DFT-r2SCAN gives SrPdPtSn (R3m, no. 160) a field gradient Vzz (Sr) of -7.56 ×10²¹ V/m², a field gradient's asymmetry (Sr) of 0.00, a quadrupole coupling size (Sr) of 55.7 MHz, a highest NQR line (Sr) of 9.29 MHz, a field gradient Vzz (Pd) of 9.16 ×10²¹ V/m² and a field gradient's asymmetry (Pd) of 0.00.
r2SCAN+rVV10 predicts that RbK2SnSb3 (Cm) has a field gradient Vzz (Rb) of -3.19 ×10²¹ V/m², a field gradient's asymmetry (Rb) of 0.32, a quadrupole coupling size (Rb) of 10.3 MHz, a highest NQR line (Rb) of 5.24 MHz, a field gradient Vzz (Sn) of -15.9 ×10²¹ V/m² and a field gradient's asymmetry (Sn) of 0.40.
r2SCAN+rVV10 gives Tl2Cu2TiTe4 (C222, no. 21) a field gradient Vzz (Tl) of 4.18 ×10²¹ V/m², a field gradient's asymmetry (Tl) of 0.42, a field gradient Vzz (Ti) of 0.66 ×10²¹ V/m², a field gradient's asymmetry (Ti) of 0.13, a quadrupole coupling size (Ti) of 3.93 MHz and a highest NQR line (Ti) of 0.841 MHz.
DFT-r2SCAN predicts that Ni9Cu2Zn (P4/mmm) has a field gradient Vzz (Cu) of -0.10 ×10²¹ V/m², a field gradient's asymmetry (Cu) of 0.00, a quadrupole coupling size (Cu) of 0.532 MHz, a highest NQR line (Cu) of 0.266 MHz, a field gradient Vzz (Zn) of -0.12 ×10²¹ V/m² and a field gradient's asymmetry (Zn) of 0.00.
DFT-r2SCAN gives Nd3SbO7 (Cmcm, no. 63) a field gradient Vzz (Sb) of 11.4 ×10²¹ V/m², a field gradient's asymmetry (Sb) of 0.13, a quadrupole coupling size (Sb) of 150 MHz and a highest NQR line (Sb) of 44.8 MHz.
DFT-r2SCAN predicts that LiCuThS3 (Cmcm, no. 63) has a field gradient Vzz (Li) of -0.057 ×10²¹ V/m², a field gradient's asymmetry (Li) of 0.18, a quadrupole coupling size (Li) of 0.055 MHz, a highest NQR line (Li) of 0.028 MHz, a field gradient Vzz (Cu) of -0.50 ×10²¹ V/m² and a field gradient's asymmetry (Cu) of 0.48.
DFT-r2SCAN gives SrLaMg2Co (P4/mmm) a field gradient Vzz (Co) of 5.47 ×10²¹ V/m², a field gradient's asymmetry (Co) of 0.00, a quadrupole coupling size (Co) of 55.5 MHz and a highest NQR line (Co) of 11.9 MHz.
DFT-r2SCAN gives Y3PdAl3Si2 (P-62m, no. 189) a field gradient Vzz (Al) of -1.65 ×10²¹ V/m², a field gradient's asymmetry (Al) of 0.06, a quadrupole coupling size (Al) of 5.84 MHz, a highest NQR line (Al) of 1.75 MHz, a field gradient Vzz (Si) of -3.81 ×10²¹ V/m² and a field gradient's asymmetry (Si) of 0.00.
DFT-r2SCAN predicts that YPd5P (P4/mmm) has a field gradient Vzz (Y) of -0.26 ×10²¹ V/m², a field gradient's asymmetry (Y) of 0.00, a field gradient Vzz (P) of 1.55 ×10²¹ V/m² and a field gradient's asymmetry (P) of 0.00.
r2SCAN+U predicts that LiMn2(PO4)2·2H2O (P1, no. 1) has a field gradient Vzz (Li) of -0.138 ×10²¹ V/m², a field gradient's asymmetry (Li) of 0.56, a quadrupole coupling size (Li) of 0.133 MHz and a highest NQR line (Li) of 0.070 MHz.
r2SCAN+U predicts that Ca4MnFe3O10 (P2_1/c, no. 14) has a field gradient Vzz (Mn) of 1.02 ×10²¹ V/m², a field gradient's asymmetry (Mn) of 0.65, a quadrupole coupling size (Mn) of 8.10 MHz and a highest NQR line (Mn) of 2.27 MHz.
DFT-r2SCAN predicts that Cu2RhSn (P4/mmm) has a field gradient Vzz (Cu) of -4.50 ×10²¹ V/m², a field gradient's asymmetry (Cu) of 0.58, a quadrupole coupling size (Cu) of 23.9 MHz, a highest NQR line (Cu) of 12.6 MHz, a field gradient Vzz (Rh) of -6.02 ×10²¹ V/m² and a field gradient's asymmetry (Rh) of 0.00.
r2SCAN+U predicts that Sr2Cu(AsO4)2 (C2/m, no. 12) has a field gradient Vzz (Sr) of -6.33 ×10²¹ V/m², a field gradient's asymmetry (Sr) of 0.27, a quadrupole coupling size (Sr) of 46.7 MHz, a highest NQR line (Sr) of 7.74 MHz, a field gradient Vzz (Cu) of -8.66 ×10²¹ V/m² and a field gradient's asymmetry (Cu) of 0.18.
DFT-r2SCAN predicts that Tl2IrF6 (P-3m1) has a field gradient Vzz (Tl) of 1.66 ×10²¹ V/m², a field gradient's asymmetry (Tl) of 0.00, a field gradient Vzz (F) of 16.3 ×10²¹ V/m² and a field gradient's asymmetry (F) of 0.17.
DFT-r2SCAN gives Zr6Ru5Zn (Immm, no. 71) a field gradient Vzz (Zn) of -0.47 ×10²¹ V/m², a field gradient's asymmetry (Zn) of 0.22, a quadrupole coupling size (Zn) of 1.37 MHz and a highest NQR line (Zn) of 0.408 MHz.
r2SCAN+U predicts that orthorhombic CrVO4 (Cmcm) has a field gradient Vzz (Cr) of -1.59 ×10²¹ V/m², a field gradient's asymmetry (Cr) of 0.79, a quadrupole coupling size (Cr) of 5.75 MHz, a highest NQR line (Cr) of 3.16 MHz, a field gradient Vzz (V) of 1.95 ×10²¹ V/m² and a field gradient's asymmetry (V) of 0.08.
r2SCAN+U gives Mg3Cr2Si3O12 (Ia-3d) a field gradient Vzz (Mg) of -0.97 ×10²¹ V/m², a field gradient's asymmetry (Mg) of 0.28, a quadrupole coupling size (Mg) of 4.65 MHz, a highest NQR line (Mg) of 1.38 MHz, a field gradient Vzz (Cr) of -0.014 ×10²¹ V/m² and a field gradient's asymmetry (Cr) of 0.00.
r2SCAN+rVV10 predicts that BaH2Cl4 (Fddd, no. 70) has a field gradient Vzz (Ba) of 3.54 ×10²¹ V/m², a field gradient's asymmetry (Ba) of 0.58, a quadrupole coupling size (Ba) of 20.2 MHz, a highest NQR line (Ba) of 10.6 MHz, a field gradient Vzz (H) of 0.63 ×10²¹ V/m² and a field gradient's asymmetry (H) of 0.01.
DFT-r2SCAN predicts that Sr2PtGa3 (P6_3/mmc, no. 194) has a field gradient Vzz (Sr) of 3.76 ×10²¹ V/m², a field gradient's asymmetry (Sr) of 0.00, a quadrupole coupling size (Sr) of 27.8 MHz, a highest NQR line (Sr) of 4.63 MHz, a field gradient Vzz (Ga) of -6.37 ×10²¹ V/m² and a field gradient's asymmetry (Ga) of 0.07.
r2SCAN+U predicts that Ra3MnTa2O9 (P-3m1, no. 164) has a field gradient Vzz (Mn) of -0.71 ×10²¹ V/m², a field gradient's asymmetry (Mn) of 0.01, a quadrupole coupling size (Mn) of 5.63 MHz, a highest NQR line (Mn) of 1.69 MHz, a field gradient Vzz (Ta) of 3.63 ×10²¹ V/m² and a field gradient's asymmetry (Ta) of 0.00.
DFT-r2SCAN predicts that ScVRu2 (P4/mmm, no. 123) has a field gradient Vzz (Sc) of 0.89 ×10²¹ V/m², a field gradient's asymmetry (Sc) of 0.00, a quadrupole coupling size (Sc) of 4.76 MHz, a highest NQR line (Sc) of 1.02 MHz, a field gradient Vzz (V) of -0.13 ×10²¹ V/m² and a field gradient's asymmetry (V) of 0.00.
DFT-r2SCAN gives Sc3Zr4Al (Immm, no. 71) a field gradient Vzz (Al) of -1.32 ×10²¹ V/m², a field gradient's asymmetry (Al) of 0.39, a quadrupole coupling size (Al) of 4.68 MHz and a highest NQR line (Al) of 1.36 MHz.
DFT-r2SCAN predicts that Cu2InAlS4 (I-4) has a field gradient Vzz (In) of -1.73 ×10²¹ V/m², a field gradient's asymmetry (In) of 0.00, a quadrupole coupling size (In) of 32.3 MHz, a highest NQR line (In) of 5.38 MHz, a field gradient Vzz (Al) of 0.156 ×10²¹ V/m² and a field gradient's asymmetry (Al) of 0.00.
DFT-r2SCAN gives Ag7Au2Al2 (C2/m, no. 12) a field gradient Vzz (Al) of 1.06 ×10²¹ V/m², a field gradient's asymmetry (Al) of 0.16, a quadrupole coupling size (Al) of 3.74 MHz and a highest NQR line (Al) of 1.12 MHz.